Calculated properties

Q: What does HSE06 give for tetragonal LaSc2Ga3 in P4/mmm (-0.8% equibiaxial strain in (001))?
A: The volume is 21.1 Å³ per atom.

Q: What does r2SCAN give for tetragonal MnRh4CuIn2 in P4/mmm?
A: The volume is 14.9 Å³ per atom.

Q: What does PBEsol give for tetragonal LaNaOS in P4/nmm?
A: The volume is 19.3 Å³ per atom.

Task: estimate the vdW-DF2 result for rhombohedral TlGaSeTe in R3m.
Answer: volume 35.7 Å³ per atom